Simulation summary

| Formula | Functional | Result |
|---|---|---|
| Pt3Ru/Rh(111), 250 °C, 100 Pa | RPBE | lowest energy of exchange with the subsurface layer -0.40 eV; O + H reaction barrier 0.76 eV |
| Pt/Ru(0001) surface (T = 200 °C) | VASP (RPBE) | lowest energy of exchange with the subsurface layer 0.61 eV; stretching frequency ν(M–CO) at the on-top site 476 cm⁻¹; temperature for thermal desorption 318 K; adsorbed CO coverage 0.14 ML |